{"formula": "Cs₂KBiF₆", "sg": "Fm3̄m, cubic", "xc": "r²SCAN+rVV10", "magnetic moment per formula unit [μB]": 0.00}
{"formula": "cubic perovskite SrFeO3", "sg": "Pm-3m", "xc": "PBE", "total magnetic moment [μB/formula unit]": 3.48}
{"formula": "Ti₂NbIn", "sg": "Fm3̄m, cubic", "xc": "r²SCAN", "total magnetic moment [μB per formula unit]": 0.00}
{"formula": "Fe2Te3", "sg": "R-3", "xc": "PBEsol+SOC", "remark": "another spin order may be lower", "total magnetic moment [μB/formula unit]": 2.13}
{"formula": "Zr₄MnPdP₂", "sg": "Pm, monoclinic", "xc": "PBEsol", "remark": "another spin order may be lower", "total magnetic moment [μB per formula unit]": 1.66}
{"formula": "Cu3Ir4O12", "sg": "Im-3", "xc": "r²SCAN", "remark": "the magnetic order is undecided", "magnetic moment per formula unit [μB]": 5.16}
{"formula": "Nb6CuCd", "sg": "Pm-3", "xc": "r²SCAN", "magnetic moment per formula unit [μB]": 0.00}
{"formula": "Ba₅P₃", "sg": "R3̄m, rhombohedral", "xc": "r²SCAN+rVV10", "remark": "the magnetic order is undecided", "magnetic moment [μB/formula unit]": 0.94}
{"formula": "BaCo₂As₂", "sg": "I4/mmm, tetragonal", "xc": "r²SCAN+rVV10", "remark": "other calculations of this phase find no net moment", "net moment per formula unit [μB]": 0.75}
{"formula": "LiNiCuGa", "sg": "F-43m", "xc": "r²SCAN", "magnetic moment per formula unit [μB]": 0.00}
{"formula": "Cu₂BeSiTe₄", "sg": "I4̄, tetragonal", "xc": "r²SCAN+rVV10", "net moment per formula unit [μB]": 0.00}
{"formula": "KNaGe₂H₆", "sg": "Cm, monoclinic", "xc": "r²SCAN", "total spin moment per formula unit [μB]": 0.00}
{"formula": "CuAl₂PN₄", "sg": "Pnma, orthorhombic", "xc": "r²SCAN", "magnetic moment [μB per formula unit]": 0.00}
{"formula": "Co₃NiFe₈", "sg": "Pm3̄m, cubic", "xc": "revPBE", "remark": "another spin order may be lower", "magnetic moment [μB/formula unit]": 27.23}
{"formula": "W₂Si₂SeS₇", "sg": "Pc, monoclinic", "xc": "HSE06+D3", "net moment [μB/formula unit]": 0.00}
{"formula": "NaHgBi", "sg": "P6₃mc, hexagonal", "xc": "r²SCAN", "net magnetic moment [μB/formula unit]": 0.00}
{"formula": "hexagonal Mn5Si3", "sg": "P63/mcm", "xc": "WC", "total spin moment per formula unit [μB]": 11.61}
{"formula": "Nb₄C₃Cl₂", "sg": "P3̄m1, trigonal", "xc": "r²SCAN+D4", "total magnetic moment [μB per formula unit]": 0.00}
{"formula": "Mn2ScSbO6", "sg": "R3", "xc": "r²SCAN", "magnetic moment per formula unit [μB]": 0.00}
{"formula": "Sc2Al", "sg": "P63/mmc", "xc": "r²SCAN0", "net moment per formula unit [μB]": 0.8}
{"formula": "RuAlO₄", "sg": "P2₁/c, monoclinic", "xc": "r²SCAN", "remark": "other calculations of this phase find no net moment", "net moment [μB/formula unit]": 2.78}
{"formula": "CoIr₂Zn", "sg": "P6̄m2, hexagonal", "xc": "PBEsol", "net magnetic moment [μB per formula unit]": 2.57}
{"formula": "Ti₂InSnC", "sg": "R3m, rhombohedral", "xc": "r²SCAN", "net magnetic moment [μB/formula unit]": 0.00}
{"formula": "silicon(IV) sulfide", "sg": "R3, rhombohedral", "xc": "r²SCAN", "total spin moment [μB/formula unit]": 0.00}